Calculated properties

Ca3TeS2 [P-3m1, trigonal]
functional: r²SCAN with spin–orbit coupling
undoped Seebeck coefficient (900 K): -295 μV/K

intermetallic CaMgSn [Pnma, orthorhombic]
functional: HSE06 with spin–orbit coupling
undoped Seebeck coefficient (a, 300 K): 36 μV/K
undoped Seebeck coefficient (a, 600 K): 41 μV/K
undoped Seebeck coefficient (a, 900 K): 35 μV/K
undoped Seebeck coefficient (b, 300 K): -80 μV/K
undoped Seebeck coefficient (b, 600 K): -100 μV/K
undoped Seebeck coefficient (b, 900 K): -101 μV/K

CuPt-ordered InAs0.5P0.5
functional: r²SCAN with spin–orbit coupling
remark: The undoped crystal's own electrons and holes change the coefficient by 10 μV/K or more up to 10¹⁸ per cm³ at 600 K and up to 10¹⁹ at 900 K, and the second set's often at heavier doping and lower temperature too. Those values, of which some even have their sign reversed, hang on the gap, and on giving electrons and holes the same relaxation time. r2SCAN usually makes a gap too narrow. HSE06 gives these bands a gap of 0.74 eV
undoped Seebeck coefficient (300 K): -610 μV/K
undoped Seebeck coefficient (600 K): -304 μV/K
undoped Seebeck coefficient (900 K): -195 μV/K

yttrium copper indium oxide YCu2InO4 [P-3m1, trigonal]
functional: r²SCAN with spin–orbit coupling
remark: The undoped crystal's own electrons and holes change the coefficient by 10 μV/K or more up to 10¹⁸ per cm³ at 600 K and up to 10¹⁹ at 900 K, and the second set's often at heavier doping and lower temperature too. Those values, of which some even have their sign reversed, hang on the gap, and on giving electrons and holes the same relaxation time. r2SCAN usually makes a gap too narrow. HSE06 gives these bands a gap of 1.89 eV
undoped Seebeck coefficient (a, 600 K): -472 μV/K
undoped Seebeck coefficient (a, 900 K): -311 μV/K
undoped Seebeck coefficient (c, 600 K): -614 μV/K
undoped Seebeck coefficient (c, 900 K): -369 μV/K

lanthanum telluride LaTe2 [Pma2, orthorhombic]
functional: r²SCAN with spin–orbit coupling
remark: The undoped crystal's own electrons and holes change the coefficient by 10 μV/K or more up to 10²⁰ per cm³ at 300 K, up to 10²⁰ at 600 K and up to 10²⁰ at 900 K, and the second set's often at heavier doping and lower temperature too. Those values hang on the overlap, and on giving electrons and holes the same relaxation time. r2SCAN can close a real gap. HSE06 gives these bands no gap
undoped Seebeck coefficient (a, 300 K): 97 μV/K
undoped Seebeck coefficient (a, 600 K): 102 μV/K
undoped Seebeck coefficient (a, 900 K): 100 μV/K
undoped Seebeck coefficient (b, 300 K): 55 μV/K
undoped Seebeck coefficient (b, 600 K): 43 μV/K
undoped Seebeck coefficient (b, 900 K): 39 μV/K

barium antimonide BaSb3 [C2/m, monoclinic]
functional: HSE06 with spin–orbit coupling
undoped Seebeck coefficient (best conducting, 300 K): 9 μV/K
undoped Seebeck coefficient (best conducting, 600 K): 14 μV/K
undoped Seebeck coefficient (best conducting, 900 K): 12 μV/K
undoped Seebeck coefficient (second, 300 K): 2 μV/K
undoped Seebeck coefficient (second, 600 K): -6 μV/K
undoped Seebeck coefficient (second, 900 K): -19 μV/K

bismuth indium telluride BiInTe3 [P21/m, monoclinic]
functional: r²SCAN with spin–orbit coupling
remark: The undoped crystal's own electrons and holes change the coefficient by 10 μV/K or more up to 10¹⁹ per cm³ at 300 K, up to 10²⁰ at 600 K and up to 10²⁰ at 900 K, and the second set's often at heavier doping and lower temperature too. Those values, of which some even have their sign reversed, hang on the gap, and on giving electrons and holes the same relaxation time. r2SCAN usually makes a gap too narrow. HSE06 gives these bands a gap of 0.24 eV
undoped Seebeck coefficient (300 K): -94 μV/K
undoped Seebeck coefficient (600 K): -71 μV/K
undoped Seebeck coefficient (900 K): -53 μV/K

Ba8As5F [I-4, tetragonal]
functional: HSE06 with spin–orbit coupling
undoped Seebeck coefficient (900 K): -362 μV/K

Fe2P-type Pt2Ge [P-62m, hexagonal]
functional: r²SCAN with spin–orbit coupling
remark: The undoped crystal's own electrons and holes change the coefficient by 10 μV/K or more up to 10²¹ per cm³ at 300 K, up to 10²¹ at 600 K and up to 10²¹ at 900 K, and the second set's often at heavier doping and lower temperature too. Those values hang on the overlap, and on giving electrons and holes the same relaxation time. HSE06 gives these bands no gap
undoped Seebeck coefficient (300 K): 3 μV/K
undoped Seebeck coefficient (600 K): 6 μV/K
undoped Seebeck coefficient (900 K): 8 μV/K

hafnium nitride Hf3N4 [C2/m, monoclinic]
functional: HSE06 with spin–orbit coupling
undoped Seebeck coefficient (best conducting, 900 K): -569 μV/K
undoped Seebeck coefficient (second, 900 K): 162 μV/K
undoped Seebeck coefficient (third, 900 K): 323 μV/K

thallium copper selenide TlCu3Se2 [C2/m, monoclinic]
functional: HSE06 with spin–orbit coupling
undoped Seebeck coefficient (best conducting, 300 K): 391 μV/K
undoped Seebeck coefficient (best conducting, 600 K): 182 μV/K
undoped Seebeck coefficient (best conducting, 900 K): 93 μV/K
undoped Seebeck coefficient (second, 300 K): -1109 μV/K
undoped Seebeck coefficient (second, 600 K): -631 μV/K
undoped Seebeck coefficient (second, 900 K): -441 μV/K

HgCd2Se2S [Cmc21]
functional: HSE06 with spin–orbit coupling
undoped Seebeck coefficient (600 K): -755 μV/K
undoped Seebeck coefficient (900 K): -498 μV/K

barium strontium palladium oxide BaSrPdO3 [C2/m, monoclinic]
functional: r²SCAN with spin–orbit coupling
remark: The undoped crystal's own electrons and holes change the coefficient by 10 μV/K or more up to 10¹⁹ per cm³ at 600 K and up to 10²⁰ at 900 K, and the second set's often at heavier doping and lower temperature too. Those values, of which some even have their sign reversed, hang on the gap, and on giving electrons and holes the same relaxation time. r2SCAN usually makes a gap too narrow. HSE06 gives these bands a gap of 2.01 eV
undoped Seebeck coefficient (third, 300 K): -939 μV/K
undoped Seebeck coefficient (third, 600 K): -479 μV/K
undoped Seebeck coefficient (third, 900 K): -274 μV/K

intermetallic Sr2MgBi2 [Cmc21, orthorhombic]
functional: r²SCAN with spin–orbit coupling
remark: The undoped crystal's own electrons and holes change the coefficient by 10 μV/K or more up to 10¹⁸ per cm³ at 600 K and up to 10¹⁹ at 900 K, and the second set's often at heavier doping and lower temperature too. Those values hang on the gap, and on giving electrons and holes the same relaxation time. r2SCAN usually makes a gap too narrow. HSE06 gives these bands a gap of 0.47 eV
undoped Seebeck coefficient (a, 300 K): -630 μV/K
undoped Seebeck coefficient (a, 600 K): -330 μV/K
undoped Seebeck coefficient (a, 900 K): -241 μV/K
undoped Seebeck coefficient (b, 600 K): 75 μV/K
undoped Seebeck coefficient (b, 900 K): 89 μV/K

c-Si
functional: HSE06 with spin–orbit coupling
undoped Seebeck coefficient (600 K): -95 μV/K
undoped Seebeck coefficient (900 K): -58 μV/K

silver niobium oxide AgNbO3 [Cmcm, orthorhombic]
functional: r²SCAN with spin–orbit coupling
remark: The undoped crystal's own electrons and holes change the coefficient by 10 μV/K or more up to 10¹⁸ per cm³ at 900 K, and the second set's often at heavier doping and lower temperature too. Those values hang on the gap, and on giving electrons and holes the same relaxation time. r2SCAN usually makes a gap too narrow. HSE06 gives these bands a gap of 2.36 eV
undoped Seebeck coefficient (a, 900 K): -800 μV/K
undoped Seebeck coefficient (b, 900 K): -794 μV/K
undoped Seebeck coefficient (c, 900 K): -719 μV/K